r2SCAN+rVV10 with HSE06 band edges gives Ga vacancy in Ga4Sb3As (I-42m) (in the growth that favours it most) (remark: further charges may be stable) a formation energy for EF in the middle of the band gap of 1.81 eV.

r2SCAN with HSE06 band edges gives Sb vacancy in Tb3Cu3Sb4 (I-43d) (in the growth that favours it most) a formation energy for EF in the middle of the band gap of 2.58 eV.

r2SCAN+rVV10 with HSE06 band edges predicts that the point defect N_Te in CaAgSbTe3 (P21/m, No. 11) (2e site at (0.58, 0.25, 0.34), most favorable growth conditions for the defect) has a formation energy for EF in the middle of the band gap of 2.55 eV.

r2SCAN+rVV10 with HSE06 band edges predicts that Ag vacancy in AgZnGaTe3 (Cm) (in the growth that favours it most) has a formation energy for EF in the middle of the band gap of -0.01 eV.

r2SCAN with HSE06 band edges gives interstitial La in La(CN2)Cl (P21/m) (in equilibrium with the phases into which the crystal would decompose) a formation energy for EF in the middle of the band gap of 4.20 eV.

r2SCAN with HSE06 band edges predicts that the point defect Se_As in LiAsSe2 (Cc, No. 9) (growth conditions most conducive to defect formation) has a formation energy for EF in the middle of the band gap of 0.57 eV.

r2SCAN+rVV10 with HSE06 band edges predicts that the point defect Al_Zn in La3ZnGaSe7 (P63, No. 173) (growth conditions most conducive to defect formation) has a formation energy for EF in the middle of the band gap of 0.92 eV.

r2SCAN with HSE06 band edges gives the point defect V_Al in CaAl4S7 (Pmn21, No. 31) (4b position, fractional coordinates 0.25, 0.84, 0.73, optimal growth conditions for forming the defect) a formation energy for EF in the middle of the band gap of 1.74 eV.

r2SCAN with HSE06 band edges gives the point defect Hg_i in ordered Hg0.5Zn0.5S (Cm, No. 8) (growth conditions most conducive to defect formation) (remark: further charges may be stable) a formation energy for EF in the middle of the band gap of 1.06 eV.

r2SCAN with HSE06 band edges gives interstitial H in PtGeSe (Pca21) (in the growth that favours it most) a formation energy for EF in the middle of the band gap of 1.50 eV.

r2SCAN+rVV10 with HSE06 band edges gives the point defect N_S in ordered SrSe0.25S0.75 (C2/m, No. 12) (4i site at (0.25, 0, 0.75), under the growth conditions most favorable for the defect) (remark: further charges may be stable) a formation energy for EF in the middle of the band gap of 1.41 eV.

r2SCAN with HSE06 band edges predicts that the point defect Li_Mg in K2MgH4 (I4/mmm, No. 139) (host decomposition products as atomic reservoirs) (remark: further charges may be stable) has a formation energy for EF in the middle of the band gap of 1.37 eV.

r2SCAN+rVV10 with HSE06 band edges gives the point defect Mg_Ga in AgGaSiSe4 (I-4, No. 82) (growth conditions most conducive to defect formation) a formation energy for EF in the middle of the band gap of -0.01 eV.

r2SCAN with HSE06 band edges gives the point defect Li_Zn in MgZn2Se3 (Cc, No. 9) (4a site, fractional coordinates 0.0, 0.25, 0.5, growth limit where the defect forms most readily) (remark: further charges may be stable) a formation energy for EF in the middle of the band gap of 0.08 eV.

r2SCAN+rVV10 with HSE06 band edges gives the point defect F_Se in Sb2TeSe2 (R3m, No. 160) (3a site, fractional coordinates 0, 0, 0.83, growth limit where the defect forms most readily) a formation energy for EF in the middle of the band gap of 1.00 eV.

r2SCAN+rVV10 with HSE06 band edges gives the point defect V_I in K3OI (Pm-3m, No. 221) (growth conditions most conducive to defect formation) a formation energy for EF in the middle of the band gap of 0.43 eV.